tetragonal HfRh2Ga in I4/mmm, tetragonal, neutral gallium vacancy (V(Ga)), 32-atom cell, from the pure elements | DFT-PBEsol | defect formation enthalpy ΔHf: 2.89 eV
monoclinic MgGaAlTe2Se2 in C2, monoclinic | r2SCAN+rVV10 | vibrational Helmholtz free energy at 50 K: 31 meV per atom | vibrational Helmholtz free energy at 100 K: 26 meV per atom | vibrational Helmholtz free energy at 200 K: 4 meV per atom | vibrational Helmholtz free energy at 298 K: -28 meV per atom | vibrational Helmholtz free energy at 600 K: -170 meV per atom | vibrational Helmholtz free energy at 1000 K: -417 meV per atom